AgZn2GaSe4 in I-42m, holes / r2SCAN+SOC / Seebeck coefficient at 900 K (doping 1e+18 per cm³) 713 μV/K / Seebeck coefficient at 900 K (doping 1e+19 per cm³) 519 μV/K / Seebeck coefficient at 900 K (doping 1e+20 per cm³) 326 μV/K / Seebeck coefficient at 900 K (doping 1e+21 per cm³) 158 μV/K
hexagonal SrInAsO in P63mc, hole transport / HSE06+SOC / Seebeck coefficient at 900 K (doping 1e+18 per cm³) 596 μV/K / Seebeck coefficient at 900 K (doping 1e+19 per cm³) 400 μV/K / Seebeck coefficient at 900 K (doping 1e+20 per cm³) 220 μV/K / Seebeck coefficient at 900 K (doping 1e+21 per cm³) 96 μV/K
beta-LiAl in Fd-3m, electrons / r2SCAN+SOC (remark: The undoped crystal's own electrons and holes change the coefficient by 10 μV/K or more up to 10²¹ per cm³ at 300 K, up to 10²¹ at 600 K and up to 10²¹ at 900 K, and the second set's often at heavier doping and lower temperature too. Those values hang on the overlap, and on giving electrons and holes the same relaxation time. r2SCAN can close a real gap. HSE06 gives these bands no gap) / Seebeck coefficient at 900 K (doping 1e+18 per cm³) -27 μV/K / Seebeck coefficient at 900 K (doping 1e+19 per cm³) -27 μV/K / Seebeck coefficient at 900 K (doping 1e+20 per cm³) -31 μV/K / Seebeck coefficient at 900 K (doping 1e+21 per cm³) -56 μV/K
hexagonal LuCuSn in P63mc, electrons in the conduction band / HSE06+SOC / Seebeck coefficient at 900 K (doping 1e+18 per cm³) -26 μV/K / Seebeck coefficient at 900 K (doping 1e+19 per cm³) -26 μV/K / Seebeck coefficient at 900 K (doping 1e+20 per cm³) -26 μV/K / Seebeck coefficient at 900 K (doping 1e+21 per cm³) -25 μV/K